Simulation summary

Task: estimate the r²SCAN+U result for orthorhombic KNaBaCu₄O₈ in Pmmn.
Answer: unit cell volume (30 atoms) 464.7 Å³

Q: What does r²SCAN+D3(BJ)-ATM give for SiSn in P63mc?
A: The unit cell volume is 107.7 Å³ and the number of formula units Z is 2.

Task: estimate the r²SCAN+D3(BJ) result for orthorhombic C₂N₂S₃ in Pnma.
Answer: unit cell volume (Z = 4) 526.6 Å³ and volume per atom 18.81 Å³

Q: What does HSE give for Ag2ZnGeSeS3 in Cm?
A: The unit cell volume (16 atoms) is 360.7 Å³.

Task: estimate the rev-vdW-DF2 result for tetragonal Rb in I4/mmm.
Answer: unit cell volume 171.3 Å³ and number of atoms in the cell 2

Task: estimate the GGA-PBEsol result for HfMoN2 in P-6m2.
Answer: unit cell volume 42.97 Å³, number of formula units Z 1 and volume per atom 10.74 Å³

Task: estimate the rev-vdW-DF2 result for HfZrI3BrCl2 in P1.
Answer: unit cell volume (8 atoms) 265.0 Å³

Q: What does r²SCAN give for orthorhombic MgWO₄ in Cmmm?
A: The unit cell volume (Z = 2) is 132.7 Å³ and the volume per atom is 11.06 Å³.